CaNiSi₃ (I4mm)
functional: r2SCAN meta-GGA
wavelength at the reflectance minimum: 580 nm
reflectance at the dip: 48 %

CaYCuZn (F-43m)
functional: r2SCAN meta-GGA
wavelength at the reflectance minimum: 570 nm
reflectance at the dip: 32 %

ZrPdPtAl (F-43m)
functional: r2SCAN meta-GGA
wavelength at the reflectance minimum: 440 nm
reflectance at the dip: 28 %

Zr₂WPt (P4/mmm)
functional: r2SCAN meta-GGA
wavelength at the reflectance minimum: 720 nm
reflectance at the dip: 56 %

Pt₃ZnAl₂ (P4/mmm)
functional: r2SCAN meta-GGA
wavelength at the reflectance minimum: 520 nm
reflectance at the dip: 44 %

Hf₄ZnC₂As (P-6m2)
functional: r2SCAN meta-GGA
wavelength at the reflectance minimum: 660 nm
reflectance at the dip: 34 %

BaCaPdSi₃ (Fmmm)
functional: r2SCAN meta-GGA
wavelength at the reflectance minimum: 490 nm
reflectance at the dip: 33 %

Fe₆RhIr (P4/mmm)
functional: r2SCAN meta-GGA
wavelength at the reflectance minimum: 410 nm
reflectance at the dip: 49 %

CuPdRhSe₄ (Imma)
functional: r2SCAN meta-GGA
wavelength at the reflectance minimum: 650 nm
reflectance at the dip: 46 %

IrPd₂Al₃ (P4/mmm)
functional: r2SCAN meta-GGA
wavelength at the reflectance minimum: 460 nm
reflectance at the dip: 31 %

CaMg2Au (Cmcm)
functional: r2SCAN meta-GGA
wavelength at the reflectance minimum: 510 nm
reflectance at the dip: 60 %

Zr₄C₃N (R-3m)
functional: r2SCAN meta-GGA
wavelength at the reflectance minimum: 670 nm
reflectance at the dip: 28 %

Sn5SbTe4 (I4/m)
functional: r2SCAN+rVV10
wavelength at the reflectance minimum: 530 nm
reflectance at the dip: 69 %

Sr2Cu4ZnGe3 (P-4m2)
functional: r2SCAN meta-GGA
wavelength at the reflectance minimum: 410 nm
reflectance at the dip: 34 %

Ra₂MgRuO₆ (Fm-3m)
functional: r2SCAN meta-GGA
wavelength at the reflectance minimum: 490 nm
reflectance at the dip: 23 %

ordered Zr₀.₅Ti₀.₅Te₂ (P2/m)
functional: r2SCAN+rVV10
wavelength at the reflectance minimum: 550 nm
reflectance at the dip: 30 %

LaYTe₂ (R3m)
functional: r2SCAN+rVV10
wavelength at the reflectance minimum: 530 nm
reflectance at the dip: 15 %

ScGa2 (Imma)
functional: r2SCAN meta-GGA
wavelength at the reflectance minimum: 670 nm
reflectance at the dip: 48 %

Sc₆Rh₅Si (Cmmm)
functional: r2SCAN meta-GGA
wavelength at the reflectance minimum: 480 nm
reflectance at the dip: 30 %

V5WMo4 (P4/mmm)
functional: r2SCAN meta-GGA
wavelength at the reflectance minimum: 420 nm
reflectance at the dip: 54 %

La₂Ir₃PtSi₄ (P-4m2)
functional: r2SCAN meta-GGA
wavelength at the reflectance minimum: 450 nm
reflectance at the dip: 36 %

Ti₂Ta₂Co (I4/mmm)
functional: r2SCAN meta-GGA
wavelength at the reflectance minimum: 410 nm
reflectance at the dip: 51 %

LaYPd₄ (F-43m)
functional: r2SCAN meta-GGA
wavelength at the reflectance minimum: 490 nm
reflectance at the dip: 50 %

La₂TiIr₃P₄ (P-4m2)
functional: r2SCAN meta-GGA
wavelength at the reflectance minimum: 630 nm
reflectance at the dip: 40 %

TiAl3-type VPt₃
functional: r2SCAN meta-GGA
wavelength at the reflectance minimum: 630 nm
reflectance at the dip: 61 %

TaPt₅ (Cmmm)
functional: r2SCAN meta-GGA
wavelength at the reflectance minimum: 520 nm
reflectance at the dip: 56 %

Sc₃TaIr₄ (I4/mmm)
functional: r2SCAN meta-GGA
wavelength at the reflectance minimum: 490 nm
reflectance at the dip: 38 %

ZrCoPtIn (F-43m)
functional: r2SCAN meta-GGA
wavelength at the reflectance minimum: 650 nm
reflectance at the dip: 46 %

V₆MnFe (Pm-3)
functional: r2SCAN meta-GGA
wavelength at the reflectance minimum: 410 nm
reflectance at the dip: 52 %

TiV₅Pd₂ (P-4m2)
functional: r2SCAN meta-GGA
wavelength at the reflectance minimum: 390 nm
reflectance at the dip: 52 %

La₆IrS₅ (C2/m)
functional: r2SCAN+rVV10
wavelength at the reflectance minimum: 560 nm
reflectance at the dip: 14 %

BaPdSnSi2 (I4mm)
functional: r2SCAN meta-GGA
wavelength at the reflectance minimum: 670 nm
reflectance at the dip: 49 %